Q: What does DFT (PBE) give for CoGa3 [P42/mnm]?
A: The unit cell volume (Z = 4) is 254.1 Å³.

Task: estimate the PET-OMat-S (machine-learned potential) result for As2 Au2 Ba1 Mg1 [P-3m1, no. 164].
Answer: unit cell volume 140.5 Å³ and number of atoms in the cell 6

Task: estimate the r²SCANh result for Ga1 Sb1.
Answer: unit cell volume 228.9 Å³ and number of atoms in the cell 8

Q: What does r2SCAN meta-GGA give for Ga3 Na2 [I4/mmm, no. 139]?
A: The unit cell volume (20 atoms) is 459.7 Å³.

Q: What does LAK give for Co1 P2 [P21/c, no. 14]?
A: The unit cell volume (12 atoms) is 160.4 Å³.

Q: What does MACE-MPA-0 (machine-learned potential) give for ZrRuNiMg [F-43m]?
A: The unit cell volume (16 atoms) is 253.6 Å³.

Q: What does r2SCAN meta-GGA give for Ag7 Na6 [R-3m, no. 166]?
A: The unit cell volume (hexagonal axes) is 855.7 Å³, the number of formula units Z is 3 and the volume per atom is 21.94 Å³.

Task: estimate the r²SCAN+U result for montroydite (HgO) [Pnma, no. 62].
Answer: unit cell volume (8 atoms) 133.9 Å³ and volume per atom 16.74 Å³

Task: estimate the r2SCAN meta-GGA result for Ag2 Al1 Pd2 [I4/mmm, no. 139].
Answer: unit cell volume (10 atoms) 155.1 Å³

Q: What does r2SCAN meta-GGA give for Al4 As1 P2 Sb1 [Amm2, no. 38]?
A: The unit cell volume is 370.3 Å³, the number of formula units Z is 2 and the volume per atom is 23.14 Å³.

Q: What does DFT (PBEsol) give for In4 Ir1 Rh2 Sr1 [C2/m, no. 12]?
A: The unit cell volume (16 atoms) is 335.8 Å³ and the volume per atom is 20.99 Å³.

Q: What does DFT (PBEsol) give for Ge1 O4 Pb2 [Pnma, no. 62]?
A: The unit cell volume is 447.4 Å³ and the number of atoms in the cell is 28.

Q: What does r2SCAN meta-GGA give for Li1 Lu1 Mo2 O8 [P2, no. 3]?
A: The unit cell volume (Z = 1) is 143.4 Å³ and the volume per atom is 11.95 Å³.

Task: estimate the DFT (PBEsol) result for Al1 O1 [Immm, no. 71].
Answer: unit cell volume 100.3 Å³ and number of atoms in the cell 8

Q: What does r2SCAN meta-GGA give for Cr1 S3 Sm1 [Pnma, no. 62]?
A: The unit cell volume (Z = 4) is 374.8 Å³.

Task: estimate the DFT (PBEsol) result for Co1 Ho1 O3 [Pnma, no. 62].
Answer: unit cell volume (20 atoms) 199.2 Å³

Q: What does EAM (force field) give for Co5 Pd3 [R3m, no. 160]?
A: The unit cell volume (hexagonal axes) is 305.8 Å³ and the number of atoms in the cell is 24.

Task: estimate the PET-OMat-S (machine-learned potential) result for C1 Hf5 N5 Nb1 [P3m1, no. 156].
Answer: unit cell volume 140.5 Å³ and number of atoms in the cell 12

Task: estimate the r2SCAN meta-GGA result for Mg9 N8 Zn3 [P4/mmm, no. 123].
Answer: unit cell volume 321.6 Å³ and number of formula units Z 1

Task: estimate the r2SCAN meta-GGA result for Co1 Cu1 Ni8 Sn2 [P3m1, no. 156].
Answer: unit cell volume (Z = 1) 145.7 Å³

Task: estimate the HSE06 hybrid DFT result for Ge1 Pt1 Ta1 [P21/m, no. 11].
Answer: unit cell volume 96.43 Å³ and number of atoms in the cell 6

Q: What does DFT (PBEsol) give for Fe5SiAs [P4/mmm]?
A: The unit cell volume (Z = 1) is 83.17 Å³.

Q: What does DFT (PBEsol) give for Au1 Ga2 In1 La1 [Imm2, no. 44]?
A: The unit cell volume (Z = 2) is 215.7 Å³.

Q: What does HSE06+D3 give for Au1 B1 O2 [C2/c, no. 15]?
A: The unit cell volume is 214.6 Å³ and the number of formula units Z is 4.